Q: What does DFT (r2SCAN) give for CsK3Sb2O5 (Cm)?
A: The calculated minimum direct energy gap is 3.38 eV and the calculated electronic band gap E_g with SOC included is 3.33 eV.

Task: estimate the DFT (r2SCAN) result for Y3Pd4In7 (C2/m).
Answer: 450 nm reflectance 48 %, 550 nm reflectance 61 %, 633 nm reflectance 66 % and 650 nm reflectance 66 %

Q: What does r2SCAN+U shifted to the HSE06 gap give for Fe2Ti3Sn(PO4)6 (P1)?
A: The RI (long-wavelength limit) is 1.85, the optical dielectric constant is 3.42, the optical constant n at 589 nm is 1.72, the double refraction at long wavelengths is 0.272, the birefringence value (Δn) at λ = 589 nm is 0.135 and the direct absorption onset at α = 1 μm⁻¹ is 1.42 eV.

Q: What does DFT-PBEsol give for CrTi2NbN4 (R3m) (on the lattice of CrV2NbN4)?
A: The net magnetic moment μ is 0.2 Bohr magnetons per atom.

Q: What does DFT (r2SCAN) give for Ti2TaMoC3 (P-1) (P-1 order with 60% unlike pairs)?
A: The ρ_calc is 8.237 g cm⁻³, the mean distance to the closest neighbouring atom is 2.102 angstrom, the cell length a is 5.327 angstrom, the b-axis lattice constant is 6.153 angstrom and the lattice parameter c is 6.154 angstrom.

Q: What does DFT (r2SCAN) give for Fe2Co (Cmcm)?
A: The unscreened Drude plasma energy is 6.53 eV, the minimum unscreened plasma energy over polarizations is 6.35 eV, the lowest plasmon frequency is 6.94 eV, the plasmonic figure of merit −ε′/ε″ at 633 nm is 0.06, the fraction of incident sunlight absorbed by an opaque specimen is 38 % and the daylight transmittance of a 10 nm film is 24 %.

Q: What does hybrid DFT (HSE06) give for Al4AsSb3 (R3m)?
A: The frequency of the lowest Γ-point optical mode (negative values denote imaginary frequencies) is 46.52 1/cm.

Task: estimate the DFT-PBEsol result for BaAg2SiS3Se (Cmm2).
Answer: reciprocal of the direction-averaged inverse hole effective mass 0.456 m_0, frequency of the highest optical mode at Γ in the computed cell 515.2 1/cm and relative energy E_rel (reference: Cm ordering) 1.532 meV atom⁻¹